[GGA-PBE] FMn2P (Pm): unit cell volume (4 atoms) = 65.27 Å³
[HSE] SrMg2As2O8 (P-3): unit cell volume = 204.5 Å³, number of formula units Z = 1
[HSE] Ag2GeTe3 (Cmc2_1): unit-cell volume (24 atoms) = 758.1 Å³
[LDA] C2InTi4Zn (P-6m2): unit cell volume = 109.5 Å³, number of atoms in the cell = 8
[LAK] Si2TaTi (Cmmm): volume of the conventional unit cell (Z = 2) = 123.6 Å³
[r²SCAN] Cu2O3Ta (P2/c): volume of the conventional unit cell (48 atoms) = 574.1 Å³
[SevenNet-l3i5 (machine-learned potential)] Ni2PtRuSi4 (Pm): unit cell volume (8 atoms) = 107.3 Å³, volume per atom = 13.42 Å³
[HSE] CoH6NaRb2 (P-3m1): conventional cell volume (Z = 1) = 167.8 Å³
[HSE] PdRuSc2 (P4/mmm): volume of the unit cell (Z = 1) = 68.00 Å³
[r²SCAN] Nd2O7Ti2 (Fd-3m): unit cell volume = 1101 Å³, number of formula units Z = 8
[GGA-PBEsol] AlCo3Ge2Ti2W (Pm): cell volume (9 atoms) = 119.4 Å³, volume per atom = 13.26 Å³
[BEEF-vdW] Al2BaHg2Sc (P-3m1): cell volume = 155.7 Å³, number of formula units Z = 1
[r2SCAN+rVV10] Sb2Te3 (Pnma): cell volume V = 673.4 Å³, number of formula units Z = 4
[LDA] CaMnZn (P4/nmm): volume of the conventional unit cell = 117.0 Å³, number of formula units Z = 2
[r²SCAN] Co2Ge2Tm (I4/mmm): unit-cell volume = 152.9 Å³, number of atoms in the cell = 10
[r²SCAN] CrMnRu (Imma): unit-cell volume (12 atoms) = 146.5 Å³, volume per atom = 12.21 Å³
[r2SCAN+rVV10] Li2TlAlTe4 (I-4): unit-cell volume (16 atoms) = 505.9 Å³
[r2SCAN+D3(BJ)] HfMo2S6 (P-31m): conventional cell volume = 169.5 Å³, number of formula units Z = 1
[r²SCAN] βII-Li2MnO4Si: unit cell volume = 166.9 Å³, number of atoms in the cell = 16
[LDA] MoN2Ti (P-3m1): volume of the conventional unit cell (4 atoms) = 37.79 Å³
[GGA-PBEsol] Nowotny–Juza CdLiN: unit cell volume (Z = 4) = 149.8 Å³
[GGA-PBE] Si3Ta2Zr3 (P6_3/mcm): volume of the unit cell (Z = 2) = 287.1 Å³
[GGA-PBEsol] S4SiZr (I4_1/amd): conventional cell volume (Z = 4) = 498.2 Å³, volume per atom = 20.76 Å³
[r²SCAN] Ba6Cu3Ge4Li7MgS24Si2 (P1): unit cell volume = 1081 Å³, number of atoms in the cell = 47, volume per atom = 23.01 Å³